First-principles data

At the r²SCAN level, LaY2MgCo (P4/mmm, No. 123) shows a unit cell volume of 147.5 Å³, a number of formula units Z of 1 and a volume per atom of 29.50 Å³.